Calculated properties

[r²SCAN+rVV10] lead bromide PbBr₃ (space group P2₁/c, No. 14): unit cell volume (Z = 4) = 513.3 Å³
[PBE] tin fluoride SnF₂ (space group Fm3̄m, No. 225): cell volume V (Z = 4) = 205.2 Å³, volume per atom = 17.10 Å³
[PBE] hafnium titanium oxide Hf₂TiO₆ (space group Immm, No. 71): conventional cell volume = 189.0 Å³, number of atoms in the cell = 18
[LDA] bcc Ni: unit cell volume (2 atoms) = 20.10 Å³
[MACE-MPA-0+D3(BJ) (machine-learned potential)] hafnium titanium oxide Hf₃TiO₈ (space group Pmm2, No. 25): cell volume = 129.7 Å³, number of formula units Z = 1
[PET-MAD-S 1.6 (machine-learned potential)] mercury gallium selenide HgGaSe₂ (space group I4/mcm, No. 140): volume of the unit cell = 394.9 Å³, number of atoms in the cell = 16, volume per atom = 24.68 Å³
[r²SCAN+rVV10] NiHf2GeTe5 (space group Cmcm): unit-cell volume (36 atoms) = 976.3 Å³
[r²SCAN] Ba₂LiAg₃Sn₄ intermetallic (space group P4̄m2, No. 115): conventional cell volume (Z = 1) = 268.3 Å³